Simulation summary

compound & symmetry & functional & result \\
\hline
tetragonal Ca3Al2Ge3O12 & I41/acd, No. 142 & r2SCAN, averaged at 300 K, over all directions & direction-averaged hole mass 4.30 m₀ \\
monoclinic Cm2SeCl4 & C2/c, No. 15 & r2SCAN+rVV10 & effective hole mass along the crystallographic c axis 0.69 m₀; b-axis hole effective mass 27 m₀; hole effective mass perpendicular to the bc plane 37 m₀ \\
hexagonal Y3P2Te & P63/mmc, No. 194 & r2SCAN+rVV10 & ρλ along the worst axis 950 ×10⁻¹⁶ Ω m² \\
La2Pt4Sb3As & P-4m2 & r2SCAN meta-GGA & volume-specific absorption cross-section σ_abs/V of a small sphere in H₂O (400–700 nm) 17 μm²/μm³; volume-specific absorption cross-section σ_abs/V of a small sphere in H₂O (700–1350 nm) 7.1 μm²/μm³ \\